[r2SCAN with HSE06 band edges] bixbyite Dy₂O₃, zirconium atom occupying a dysprosium lattice site, site 8a at 0 0 0 (remark: further charges may be stable): zero phonon line (hole capture at charge 0) = 4.52 eV, relaxation energy (hole capture at charge 0) = 1.04 eV, mean phonon energy (hole capture at charge 0) = 62 meV, lower bound on the Huang Rhys factor (hole capture at charge 0) = 16.8, classical barrier to nonradiative capture (hole capture at charge 0) = 2.93 eV, emission peak if radiative (hole capture at charge 0) = 3.48 eV
[HSE06] ordered Ga₀.₁₂₅Al₀.₈₇₅N (Cm, no. 8), magnesium atom occupying an aluminum lattice site, site 2a at 0.09 0 0.67 (remark: further charges may be stable): zero phonon line (electron capture at charge 0) = 4.55 eV, relaxation energy (electron capture at charge 0) = 0.68 eV, mean phonon energy (electron capture at charge 0) = 72 meV, lower bound on the Huang Rhys factor (electron capture at charge 0) = 9.4, classical barrier to nonradiative capture (electron capture at charge 0) = 5.50 eV, emission peak if radiative (electron capture at charge 0) = 3.87 eV
[r2SCAN with HSE06 band edges] SrSi₆N₈ (Imm2, no. 44), vacant silicon site, site 4d at 0 0.37 0.49: zero phonon line (electron capture at charge -1) = 2.66 eV, relaxation energy (electron capture at charge -1) = 0.82 eV, mean phonon energy (electron capture at charge -1) = 87 meV, lower bound on the Huang Rhys factor (electron capture at charge -1) = 9.5, classical barrier to nonradiative capture (electron capture at charge -1) = 1.02 eV, emission peak if radiative (electron capture at charge -1) = 1.83 eV
[r2SCAN with HSE06 band edges] CaO₂ (C2/c, no. 15), hydrogen interstitial (remark: further charges may be stable): zero phonon line (electron capture at charge 0) = 3.58 eV, relaxation energy (electron capture at charge 0) = 1.29 eV, mean phonon energy (electron capture at charge 0) = 91 meV, lower bound on the Huang Rhys factor (electron capture at charge 0) = 14.1, classical barrier to nonradiative capture (electron capture at charge 0) = 1.02 eV, emission peak if radiative (electron capture at charge 0) = 2.29 eV
[r2SCAN+rVV10 with HSE06 band edges] Pd(IO3)2 (Pbca), interstitial Li (remark: further charges may be stable): zero phonon line (hole capture at charge 0) = 2.11 eV, relaxation energy (hole capture at charge 0) = 0.56 eV, mean phonon energy (hole capture at charge 0) = 71 meV, lower bound on the Huang Rhys factor (hole capture at charge 0) = 8.0, classical barrier to nonradiative capture (hole capture at charge 0) = 1.06 eV, emission peak if radiative (hole capture at charge 0) = 1.55 eV
[r2SCAN with HSE06 band edges] Sr₃Ga₄O₉ (P1̄, no. 2), interstitial oxygen (remark: further charges may be stable): zero phonon line (hole capture at charge -2) = 2.58 eV
[r2SCAN with HSE06 band edges] orthorhombic SrSnO₃ (Pnma, no. 62), vacant oxygen site, site 4c at 0.49 0.25 0.57 (remark: further charges may be stable): zero phonon line (hole capture at charge +1) = 2.51 eV, mean phonon energy (hole capture at charge +1) = 47 meV, emission peak if radiative (hole capture at charge +1) = 1.50 eV
[r2SCAN with HSE06 band edges] Li₂HfF₆ (P3̄1m, no. 162), interstitial lithium: zero phonon line (hole capture at charge 0) = 9.02 eV, relaxation energy (hole capture at charge 0) = 0.97 eV, mean phonon energy (hole capture at charge 0) = 66 meV, lower bound on the Huang Rhys factor (hole capture at charge 0) = 14.7, classical barrier to nonradiative capture (hole capture at charge 0) = 16.67 eV, emission peak if radiative (hole capture at charge 0) = 8.04 eV